First-principles data

Formula, Method, Remark, Density [g/cm^3], Young modulus [GPa], Mean cation coordination number, Mean bond distance [Å], per-atom formation energy [eV per atom]
"amorphous tantalum hafnium zinc niobium oxide (Hf/(Ta+Hf+Zn+Nb) = 0.26, Zn/(Ta+Hf+Zn+Nb) = 0.09, Nb/(Ta+Hf+Zn+Nb) = 0.07)", r2SCAN+rVV10, a learned potential made the glass, 7.694, 100.715, 5.730, 2.009, -3.095